First-principles data

Within PW91, BiNaS₂ (No. 123) is found to have a cell volume V of 93.03 Å³ and a number of atoms in the cell of 4.
Within PET-OMat-S (machine-learned potential), GeO₂ (No. 141) is found to have a cell volume V of 130.1 Å³ and a number of formula units Z of 4.
Within r2SCAN+rVV10, CaGe₂S₂ (No. 166) is found to have a cell volume V (hexagonal axes, 15 atoms) of 360.3 Å³ and a volume per atom of 24.02 Å³.
Within r2SCAN+rVV10, InI₃ (No. 15) is found to have a cell volume V (Z = 4) of 726.9 Å³ and a volume per atom of 45.43 Å³.
TaReS3Te (P3m1) was studied in HSE06+D3(BJ), where its cell volume V (6 atoms) equals 108.9 Å³ and its volume per atom equals 18.16 Å³.
wurtzite AlAs (No. 186) was studied in DFT (PBE), where its cell volume V equals 93.97 Å³ and its number of atoms in the cell equals 4.
Zr2TiNi3PdAs4 (Pm) was studied in r2SCAN meta-GGA, where its cell volume V equals 179.2 Å³, its number of formula units Z equals 1 and its volume per atom equals 16.29 Å³.
Within r2SCAN meta-GGA, Cu₅Ca (No. 191) is found to have a cell volume V (Z = 1) of 88.98 Å³ and a volume per atom of 14.83 Å³.
Hf₃GeO₈ (No. 47) was studied in r2SCAN+D3(BJ), where its cell volume V equals 141.1 Å³ and its number of formula units Z equals 1.
SnCdCu₂S₂Se₂ (No. 38) was studied in DFT (PBEsol), where its cell volume V equals 715.6 Å³ and its number of formula units Z equals 4.
La4Zn (I4/mmm) was studied in SevenNet-0 (machine-learned potential), where its cell volume V (10 atoms) equals 328.0 Å³.
Sn₃Y (No. 225) was studied in PET-OMat-S (machine-learned potential), where its cell volume V (Z = 4) equals 447.7 Å³ and its volume per atom equals 27.98 Å³.